DFT results

crystal  symmetry  method  result
orthorhombic Zr2Rh2Al  Immm  r2SCAN  unit cell volume 178.0 Å³; number of formula units Z 2; volume per atom 17.80 Å³
orthorhombic In4Sb3Bi  Pmm2  MACE-MPA-0 (machine-learned potential)  unit cell volume 295.0 Å³; number of formula units Z 1; volume per atom 36.88 Å³
orthorhombic titanium orthosilicate  Cmmm  PBE  unit cell volume (Z = 2) 112.3 Å³
monoclinic Ag2Ta2Se5  P21/m  r²SCAN+rVV10  conventional cell volume (36 atoms) 796.3 Å³
rhombohedral barium fluosilicate  R-3m  r2SCAN  conventional cell volume (hexagonal axes, Z = 3) 313.3 Å³; volume per atom 13.05 Å³
cubic Ti2FeIr  Fm-3m  PBEsol  cell volume 219.3 Å³; number of formula units Z 4
orthorhombic W2RuIrO8  Cmm2  r2SCAN  volume of the unit cell 265.9 Å³; number of formula units Z 2; volume per atom 11.08 Å³
orthorhombic CrMo7F48  Immm  HSE06+D3  cell volume (Z = 2) 1977 Å³
tetragonal WSi  P4/nmm  PET-OMat-S (machine-learned potential)  unit cell volume (4 atoms) 56.99 Å³
trigonal Ge2Si9C  P3m1  GFN1-xTB (tight binding)  unit-cell volume 249.1 Å³; number of formula units Z 1
orthorhombic Ba2InAlO5  Imma  PBEsol  volume of the conventional unit cell 543.5 Å³; number of atoms in the cell 36
cubic Ga4Si9P10Te3  Pm-3  r²SCAN+rVV10  unit cell volume 1004 Å³; number of atoms in the cell 52
monoclinic LaAuSe2  Pc  PBEsol  unit cell volume 240.0 Å³; number of formula units Z 2
Sc4PAs3  Cmmm  r²SCAN+SOC  cell volume V 321.2 Å³; number of formula units Z 2; volume per atom 20.08 Å³
triclinic La11AgNb4O28  P1  HSE06  unit cell volume (44 atoms) 653.0 Å³
orthorhombic Nb4V2Si5  Ibam  r2SCAN  unit cell volume 642.4 Å³; number of atoms in the cell 44; volume per atom 14.60 Å³
β-plumbic oxide  P42/mnm  MACE-MPA-0 (machine-learned potential)  unit cell volume 89.19 Å³; number of atoms in the cell 6
B20 rhodium monogermanide  P213  HSE06  unit-cell volume (Z = 4) 116.0 Å³
monoclinic PtBrCl  Cm  r²SCAN+D4  conventional cell volume 155.7 Å³; number of formula units Z 2
rhombohedral Mg2Cd2S3Se  R3m  PBEsol  cell volume (hexagonal axes) 586.6 Å³; number of atoms in the cell 24
rhombohedral ZnNiO2  R-3m  r²SCAN+U  unit cell volume (hexagonal axes, 12 atoms) 113.4 Å³
tetragonal cesium tetrafluoromanganate(II)  I4/mmm  PBEsol  conventional cell volume 269.8 Å³; number of atoms in the cell 14
tetragonal indium orthoniobate  I-4m2  AM05  unit cell volume 170.3 Å³; number of atoms in the cell 12
Sn3S4Se2  C2/m  rVV10  volume of the conventional unit cell (Z = 2) 448.1 Å³
trigonal In3P2As  P3m1  PBEsol  unit cell volume (6 atoms) 157.9 Å³
orthorhombic Cs2TeSe2  Immm  r2SCAN  cell volume V (10 atoms) 376.5 Å³
trigonal Ga8Te2Se5S  P3m1  PBE+D3(BJ)  unit cell volume (16 atoms) 409.9 Å³
tetragonal Pd3CuH2  P-4m2  r2SCAN  cell volume V 63.54 Å³; number of atoms in the cell 6
tetragonal cadmium monoxide  P42/mnm  PBEsol  unit cell volume (Z = 4) 136.3 Å³
monoclinic TaNb4C5  C2/m  r2SCAN  cell volume V 224.7 Å³; number of formula units Z 2
CuC3NH4I  P-1  r²SCAN+rVV10  volume of the unit cell 246.2 Å³; number of formula units Z 2
Co5NiPt2  Amm2  r2SCAN  conventional cell volume 191.8 Å³; number of atoms in the cell 16